Computed values

r2SCAN run on Rb2SiAsP in Ima2, No. 46 finished: calculated band gap = 1.4 eV